DFT results

LuCuGa (P63/mmc)
functional: r²SCAN+SOC
cell volume V: 107.0 Å³
number of formula units Z: 2

Fe2CuAlC (P4/mmm)
functional: LDA
unit cell volume: 50.85 Å³
number of atoms in the cell: 5